1. bismutocolumbite (BiNbO$_{4}$), T/K = 600: r²SCAN phononic part of the thermal conductivity 1.7 W m⁻¹ K⁻¹, lattice contribution to thermal conductivity in the isotopically pure limit 1.7 W m⁻¹ K⁻¹, lattice thermal conductivity at a grain size of 100 nm 1.6 W m⁻¹ K⁻¹, lattice thermal diffusivity 0.61 mm²/s, C$_{V}$ 2.76 MJ/(m³ K), anharmonic phonon linewidth as a percentage of phonon frequency (weighted by heat capacity) 7.2
2. BaSr4S5 in Immm, at 300 K: r2SCAN+rVV10 phononic part of the thermal conductivity 6.6 W m⁻¹ K⁻¹, lattice contribution to thermal conductivity in the isotopically pure limit 6.7 W m⁻¹ K⁻¹, lattice thermal conductivity at a grain size of 100 nm 3.7 W m⁻¹ K⁻¹, lattice thermal diffusivity 4.8 mm²/s, C$_{V}$ 1.39 MJ/(m³ K), anharmonic phonon linewidth as a percentage of phonon frequency (weighted by heat capacity) 1.3
3. FeZr6Cl14 in Cmce, at 600 K: r2SCAN+rVV10 a-axis lattice thermal conductivity 0.83 W m⁻¹ K⁻¹, κ$_{lat}$ (b axis) 0.71 W m⁻¹ K⁻¹, κ$_{L}$ along c 0.92 W m⁻¹ K⁻¹
4. double perovskite La$_{2}$MgSnO$_{6}$, T/K = 300: r²SCAN phononic part of the thermal conductivity 4.7 W m⁻¹ K⁻¹, lattice contribution to thermal conductivity in the isotopically pure limit 4.7 W m⁻¹ K⁻¹, lattice thermal conductivity at a grain size of 100 nm 2.9 W m⁻¹ K⁻¹, lattice thermal diffusivity 1.8 mm²/s, C$_{V}$ 2.57 MJ/(m³ K), anharmonic phonon linewidth as a percentage of phonon frequency (weighted by heat capacity) 2.5
5. RbLaO$_{2}$ (rubidium lanthanum oxide) in R$\bar{3}$m, rhombohedral, T/K = 600: r²SCAN a-axis lattice thermal conductivity 2.5 W m⁻¹ K⁻¹, κ$_{lat}$ (b axis) 2.5 W m⁻¹ K⁻¹, κ$_{L}$ along c 1.2 W m⁻¹ K⁻¹
6. Ga2 O7 Si2 in P2$_{1}$/c, monoclinic, T/K = 600: r²SCAN a-axis lattice thermal conductivity 5.2 W m⁻¹ K⁻¹, κ$_{lat}$ (b axis) 5.2 W m⁻¹ K⁻¹, κ$_{L}$ along c 4.5 W m⁻¹ K⁻¹
7. As1 Sb1 Sn1 Zn1 in I2$_{1}$2$_{1}$2$_{1}$, orthorhombic, T/K = 300: r2SCAN+rVV10 a-axis lattice thermal conductivity 12 W m⁻¹ K⁻¹, κ$_{lat}$ (b axis) 12 W m⁻¹ K⁻¹, κ$_{L}$ along c 11 W m⁻¹ K⁻¹
8. orthorhombic SiAs$_{2}$, T/K = 300: r2SCAN+rVV10 a-axis lattice thermal conductivity 5.4 W m⁻¹ K⁻¹, κ$_{lat}$ (b axis) 1.8 W m⁻¹ K⁻¹, κ$_{L}$ along c 43 W m⁻¹ K⁻¹
9. Cu2 Ge1 Mn1 S4 in I$\bar{4}$2m, tetragonal, T/K = 300: r²SCAN phononic part of the thermal conductivity 6.7 W m⁻¹ K⁻¹, lattice contribution to thermal conductivity in the isotopically pure limit 6.8 W m⁻¹ K⁻¹, lattice thermal conductivity at a grain size of 100 nm 3.1 W m⁻¹ K⁻¹, lattice thermal diffusivity 3.4 mm²/s, C$_{V}$ 1.97 MJ/(m³ K), anharmonic phonon linewidth as a percentage of phonon frequency (weighted by heat capacity) 2.6
10. fergusonite LaNbO$_{4}$ in C2/c, monoclinic, T/K = 600: r²SCAN phononic part of the thermal conductivity 1.7 W m⁻¹ K⁻¹, lattice contribution to thermal conductivity in the isotopically pure limit 1.7 W m⁻¹ K⁻¹, lattice thermal conductivity at a grain size of 100 nm 1.6 W m⁻¹ K⁻¹, lattice thermal diffusivity 0.63 mm²/s, C$_{V}$ 2.75 MJ/(m³ K), anharmonic phonon linewidth as a percentage of phonon frequency (weighted by heat capacity) 7.5
11. scheelite-type LuVO4 in I41/a, at 300 K: r²SCAN a-axis lattice thermal conductivity 6.5 W m⁻¹ K⁻¹, κ$_{lat}$ (b axis) 6.5 W m⁻¹ K⁻¹, κ$_{L}$ along c 5.3 W m⁻¹ K⁻¹; vs experiment: LuVO4 (zircon type, I41/amd): thermal conductivity 7.96 W/(m K) (along a), thermal conductivity 9.77 W/(m K) (along c)
12. PtSnSe (platinum tin selenide) in Pca2$_{1}$, orthorhombic, T/K = 300: r²SCAN phononic part of the thermal conductivity 9.8 W m⁻¹ K⁻¹, lattice contribution to thermal conductivity in the isotopically pure limit 10 W m⁻¹ K⁻¹, lattice thermal conductivity at a grain size of 100 nm 4.8 W m⁻¹ K⁻¹, lattice thermal diffusivity 5.2 mm²/s, C$_{V}$ 1.88 MJ/(m³ K), anharmonic phonon linewidth as a percentage of phonon frequency (weighted by heat capacity) 0.44
13. AlTiN2 in P4/mmm, at 600 K: r²SCAN (remark: metallic, and in good metals electrons carry most of the heat; by r2SCAN, their part is 55 W/(m K) at 300 K; the lattice part leaves out scattering by electrons, so may be too high) phononic part of the thermal conductivity 11 W m⁻¹ K⁻¹, lattice contribution to thermal conductivity in the isotopically pure limit 12 W m⁻¹ K⁻¹, lattice thermal conductivity at a grain size of 100 nm 8.6 W m⁻¹ K⁻¹, lattice thermal diffusivity 2.7 mm²/s, C$_{V}$ 4.18 MJ/(m³ K), anharmonic phonon linewidth as a percentage of phonon frequency (weighted by heat capacity) 3.5
14. Mn1 O3 Si1 in Pbcn, orthorhombic, T/K = 300: r2SCAN+U phononic part of the thermal conductivity 2.3 W m⁻¹ K⁻¹, lattice contribution to thermal conductivity in the isotopically pure limit 2.3 W m⁻¹ K⁻¹, lattice thermal conductivity at a grain size of 100 nm 2.1 W m⁻¹ K⁻¹, lattice thermal diffusivity 0.93 mm²/s, C$_{V}$ 2.44 MJ/(m³ K), anharmonic phonon linewidth as a percentage of phonon frequency (weighted by heat capacity) 3.5
15. P1 Pr1 S4 in I4$_{1}$/acd, tetragonal, T/K = 300: r²SCAN phononic part of the thermal conductivity 2.2 W m⁻¹ K⁻¹, lattice contribution to thermal conductivity in the isotopically pure limit 2.2 W m⁻¹ K⁻¹, lattice thermal conductivity at a grain size of 100 nm 1.3 W m⁻¹ K⁻¹, lattice thermal diffusivity 1.5 mm²/s, C$_{V}$ 1.45 MJ/(m³ K), anharmonic phonon linewidth as a percentage of phonon frequency (weighted by heat capacity) 2.3
16. AgGa5Se8 in C2, at 300 K: r²SCAN a-axis lattice thermal conductivity 2.6 W m⁻¹ K⁻¹, κ$_{lat}$ (b axis) 2.9 W m⁻¹ K⁻¹, κ$_{L}$ along c 2.6 W m⁻¹ K⁻¹
17. B2 Mn3 O6 in Pnnm, orthorhombic, T/K = 300: r2SCAN+U a-axis lattice thermal conductivity 4.3 W m⁻¹ K⁻¹, κ$_{lat}$ (b axis) 4.4 W m⁻¹ K⁻¹, κ$_{L}$ along c 4.0 W m⁻¹ K⁻¹
18. Sr2MnGaTe5 in Cmc21, T/K = 300: r2SCAN+rVV10 (remark: metallic, and in good metals electrons carry most of the heat; the lattice part leaves out scattering by electrons, so may be too high) phononic part of the thermal conductivity 0.81 W m⁻¹ K⁻¹, lattice contribution to thermal conductivity in the isotopically pure limit 0.81 W m⁻¹ K⁻¹, lattice thermal conductivity at a grain size of 100 nm 0.70 W m⁻¹ K⁻¹, lattice thermal diffusivity 0.64 mm²/s, C$_{V}$ 1.26 MJ/(m³ K), anharmonic phonon linewidth as a percentage of phonon frequency (weighted by heat capacity) 2.6
19. Ni$_{2}$ScTaO$_{6}$ (nickel scandium tantalum oxide) in R3, rhombohedral, T/K = 300: r2SCAN+U phononic part of the thermal conductivity 9.4 W m⁻¹ K⁻¹, lattice contribution to thermal conductivity in the isotopically pure limit 9.5 W m⁻¹ K⁻¹, lattice thermal conductivity at a grain size of 100 nm 5.0 W m⁻¹ K⁻¹, lattice thermal diffusivity 3.2 mm²/s, C$_{V}$ 2.94 MJ/(m³ K), anharmonic phonon linewidth as a percentage of phonon frequency (weighted by heat capacity) 1.8
20. Li1 Ni2 O10 P3 in P2$_{1}$/m, monoclinic, T/K = 600: r2SCAN+U phononic part of the thermal conductivity 2.9 W m⁻¹ K⁻¹, lattice contribution to thermal conductivity in the isotopically pure limit 2.9 W m⁻¹ K⁻¹, lattice thermal conductivity at a grain size of 100 nm 2.5 W m⁻¹ K⁻¹, lattice thermal diffusivity 0.87 mm²/s, C$_{V}$ 3.36 MJ/(m³ K), anharmonic phonon linewidth as a percentage of phonon frequency (weighted by heat capacity) 4.7
21. MoO$_{2}$ (molybdenum oxide) in R3m, rhombohedral, T/K = 600: r2SCAN+U+rVV10 phononic part of the thermal conductivity 59 W m⁻¹ K⁻¹, lattice contribution to thermal conductivity in the isotopically pure limit 63 W m⁻¹ K⁻¹, lattice thermal conductivity at a grain size of 100 nm 32 W m⁻¹ K⁻¹, lattice thermal diffusivity 18 mm²/s, C$_{V}$ 3.32 MJ/(m³ K), anharmonic phonon linewidth as a percentage of phonon frequency (weighted by heat capacity) 0.94
22. Ir1 S1 Si1 in P2$_{1}$/c, monoclinic, T/K = 600: r²SCAN phononic part of the thermal conductivity 14 W m⁻¹ K⁻¹, lattice contribution to thermal conductivity in the isotopically pure limit 14 W m⁻¹ K⁻¹, lattice thermal conductivity at a grain size of 100 nm 7.2 W m⁻¹ K⁻¹, lattice thermal diffusivity 5.6 mm²/s, C$_{V}$ 2.48 MJ/(m³ K), anharmonic phonon linewidth as a percentage of phonon frequency (weighted by heat capacity) 0.91
23. SrGa2P2 in P63/mmc, at 600 K: r²SCAN a-axis lattice thermal conductivity 5.5 W m⁻¹ K⁻¹, κ$_{lat}$ (b axis) 5.5 W m⁻¹ K⁻¹, κ$_{L}$ along c 3.6 W m⁻¹ K⁻¹
24. Ba2 Co1 O7 Si2 in P$\bar{4}$2$_{1}$m, tetragonal, T/K = 600: r2SCAN+U a-axis lattice thermal conductivity 1.7 W m⁻¹ K⁻¹, κ$_{lat}$ (b axis) 1.7 W m⁻¹ K⁻¹, κ$_{L}$ along c 1.4 W m⁻¹ K⁻¹